According to QSGW with the vertex, monoclinic Ag₂HgSnTe₂S₂ [No. 5] has a vertex-corrected QSGW band gap of 0.81 eV and a lowest direct QP bandgap (QSGW incl. vertex correction) of 0.84 eV.

At the r2SCAN level, tetragonal Ag₂CuAl [No. 99] shows an intraband plasma frequency of 7.56 eV, an rms band velocity at the Fermi level of 11.8 ×10⁵ m/s, a ρ_0 × λ of 10.4 ×10⁻¹⁶ Ω m², an ω_p,min of 7.07 eV, a plasma frequency along the direction where it is highest of 7.80 eV and a product of bulk resistivity and mean free path (ρ_0λ) along the optimal axis of 9.85 ×10⁻¹⁶ Ω m².

At the r2SCAN level, interstitial K (Kᵢ) in La₂Si₂O₇ glass (mean across sites) (remark: the same calculation in HSE06 failed its lab check; a learned potential made the glass) shows a transition level ε(0/+) measured from the VBM of 4.10 eV.

According to PET-MAD-S 1.6 (machine-learned potential), Rb2AcYTeS3 [Pm] has a volume of 32.5 Å³ per atom.

At the r2SCAN+rVV10 level, monoclinic MgGeO₃ [No. 11] (600 K) shows a frequency ω at which the normalized cumulative κ_L of 100 nm grains reaches 50% of 124 cm-1 and a frequency ω at which the normalized cumulative κ_L of 100 nm grains reaches 90% of 327 cm-1.

At the r2SCAN+U level, monoclinic Mg₄Mo₂O₉ [No. 15] shows an elastic stiffness constant C44 of 50.3 GPa, an elastic stiffness constant C55 of 67.4 GPa, an elastic stiffness constant C66 of 83.3 GPa, an elastic stiffness constant C15 of -20.8 GPa, an elastic stiffness constant C25 of 12.0 GPa and an elastic stiffness constant C35 of -6.0 GPa.

At the r2SCAN level, orthorhombic ordered V₃Sn₀.₇₅Ge₀.₂₅ [No. 47] shows a Ge-site V_zz of -3.85 ×10²¹ V/m², a Ge-site field-gradient asymmetry parameter of 0.47, a Ge NQCC (absolute value) of 18.2 MHz and a highest Ge NQR frequency of 2.98 MHz.

According to r2SCAN, tetragonal Lu₂Ge₂O₇ (300 K) has a κ_ph of 4.7 W/mK, a lattice thermal conductivity κ_l in the absence of isotopic disorder of 4.7 W/mK, a lattice thermal conductivity including grain-boundary scattering (100 nm grains) of 3.0 W/mK, a phonon thermal diffusivity of 1.9 mm²/s, a constant-volume volumetric heat capacity ρc_v of 2.46 MJ/(m³ K) and a heat-capacity-weighted anharmonic phonon linewidth as a percentage of frequency of 1.9.

According to r2SCAN, MgIr2Si [Cmcm] has a shear modulus of elasticity of 92.4 GPa, an E of 240 GPa, a Poisson's ratio of 0.30, a crystallographic density D_x of 12.7 g cm⁻³, a K of 193 GPa and a universal elastic anisotropy (A_U) of 0.30.

According to r2SCAN, triclinic Ti₅Ta₅Nb₂ [No. 2] has a B_0 of 153 GPa.

According to r2SCAN, tetragonal W₂CoPt [No. 139] has a bandwidth of hyperbolic dispersion of 0.00 eV and a ⟨ε_2^inter⟩ (800–2500 nm) of 55.

At the HSE03 level, L12-ordered Cu₃Ag shows a theoretical E_gap of 0.00 eV.

At the r2SCAN level, trigonal ThNiSiH [No. 156] shows a CIE L* of 72, a CIELAB a* of -3, a yellowness (b*) of -3 and a CIELAB chroma C* of 4.

According to r2SCAN, TiCoIr2 [P4/mmm] has a Bader partial charge averaged over Ti sites of 1.59 e, a Bader partial charge averaged over Co sites of 0.20 e and a Bader partial charge averaged over Ir sites of -0.90 e.

At the r2SCAN level, Mg2RhIrSn4 [Amm2] shows an imaginary dielectric function ε_2 (interband only) at 0.5 eV of 31, an imaginary dielectric function ε_2 (interband only) at 0.75 eV of 24, an imaginary dielectric function ε_2 (interband only) at 1 eV of 16, an imaginary dielectric function ε_2 (interband only) at 1.25 eV of 18, an imaginary dielectric function ε_2 (interband only) at 1.5 eV of 22 and an imaginary dielectric function ε_2 (interband only) at 2 eV of 23.

According to r2SCAN+rVV10, rhombohedral Mg₃In₇Te₈ [No. 166] has a volume of 30.9 Å³ per atom.

According to PBEsol, cubic BaPtSi [No. 198] has an electronic DOS in a window of about ±0.4 eV centered on the Fermi energy of 0.296 states/eV per atom.

At the r2SCAN level, tetragonal Sc₄TcTl₃ [No. 123] shows a Fermi-level DOS projected onto Sc 3d orbitals (per eV per Sc atom) of 0.79, a Fermi-level DOS projected onto Tc 4d orbitals (per eV per Tc atom) of 0.47, a Fermi-level DOS projected onto Tl 6s orbitals (per eV per Tl atom) of 0.030 and a Fermi-level DOS projected onto Tl 6p orbitals (per eV per Tl atom) of 0.24.

According to the Boltzmann equation for a metal (on r2SCAN's electron-phonon coupling, with PBEsol's spin-orbit correction), hexagonal ScHfTiB₆ [No. 187] (spin-orbit: if heavy) has a phonon contribution to the electrical resistivity at 300 K at the r2SCAN level, with any spin-orbit coupling (SOC) correction included of 6.75 uOhm cm, a phonon-limited resistivity at 300 K along the most conductive direction (r2SCAN, with any spin-orbit correction) of 6.34 uOhm cm, a r2SCAN electrical resistivity anisotropy ratio (max/min, including any SOC correction) of 1.22, an electronic mean free path ℓ at T = 300 K from r²SCAN, with any spin–orbit coupling correction included of 21.8 nm, a Drude momentum relaxation time of electrons at 300 K in r2SCAN, with any spin-orbit coupling correction included of 27.3 fs and a 300 K resistivity of 8-nm-wide square nanowires from r2SCAN, corrected for spin-orbit interaction where applicable of 20.2 uOhm cm.

According to r2SCAN+rVV10, monoclinic C₈H₈CuN₄NaO₂Se₄ [No. 14] has a m*_e (∥ layers) of 18 m₀, an electron density-of-states effective mass of 10 m₀, a 300 K effective density of conduction-band states N_C of 8.4e+20 cm^-3, a splitting between the lowest and second-lowest conduction bands of 0.00 eV, a m_h* of 1.7 m₀ and an effective mass of holes within the layers of 1.9 m₀.

According to PBE0, an Y–Y defect pair (Y_Zr–Y_Hf) in ordered Hf₀.₅Zr₀.₅O₂ [No. 7] (long-range-ordered alloy) (remark: the host may rearrange around Y_Hf–Y_Zr(+1); the host may rearrange around Y_Hf(+1)) has an association energy for Y_Hf[+] + Y_Zr[0] ⇌ (Y_Hf–Y_Zr)[+] (isolated defects minus complex) of 0.62 eV.

According to r2SCAN, the (112) facet of tetragonal ZrCoBC [No. 129] has an E_surf of 2.47 J/m².

According to PBEsol+DMFT, Ba2FeO2F2 [I4/mmm] has a largest persistent d-electron local moment in the paramagnet of 3.815 Bohr magnetons and a largest equal-time local magnetic moment of any d shell of 3.843 Bohr magnetons.

At the r2SCAN+rVV10 level, rhombohedral CsRbNi₉In₁₁ [No. 160] shows a crystallographic density D_x of 7.25 g cm⁻³, an E_coh per atom of 3.62 eV per atom and a Fermi-level density of states of 0.465 per eV per atom.

According to HSE06, rhombohedral Sc₂Co₃Al [No. 166] (remark: doubtful: it relaxed to a cell whose proportions differ from the given one's by over 8%) has a min. optical phonon freq. at Γ (imag. as negative) of 99.93 cm-1.

According to r2SCAN+rVV10, tetragonal MgAl₂Te₄ [No. 121] (300 K) has a κ_ph of 7.5 W/mK, a lattice thermal conductivity κ_l in the absence of isotopic disorder of 7.8 W/mK, a lattice thermal conductivity including grain-boundary scattering (100 nm grains) of 4.5 W/mK, a phonon thermal diffusivity of 6.2 mm²/s, a constant-volume volumetric heat capacity ρc_v of 1.21 MJ/(m³ K) and a heat-capacity-weighted anharmonic phonon linewidth as a percentage of frequency of 0.63.

According to r2SCAN with HSE06 band edges, O on the N site (O_N) in trigonal SrMg₂N₂ [No. 164] (at the defect's most favorable μ limit) has an E_form at the VBM (q = 0) of 1.85 eV.

According to evGW0@r2SCAN, triclinic ordered In₀.₅Ga₀.₅BAs₂ [No. 1] ((001) plane strained biaxially by -0.75%) has a theoretical smallest direct gap of 0.667 eV.

At the r2SCAN level, YCuOSe [P4/nmm] shows a VB1–VB2 splitting of 0.00 eV.

At the r2SCAN level, monoclinic CsAmW₂O₈ [No. 15] shows an energy above the ground-state hull of 0.0 meV per atom, an E_coh per atom of 6.09 eV per atom, a crystallographic density D_x of 8.43 g cm⁻³ and a formation energy with SOC of -2.622 eV per atom.

According to r2SCANh, Li5GaS4 [P3121] has a formation energy of -1.39 eV per atom.

According to r2SCAN, rhombohedral ordered Ba₀.₅Ca₀.₅SeO₄ [No. 148] (remark: without LO-TO splitting) has a highest Γ-point phonon frequency of 896 cm-1.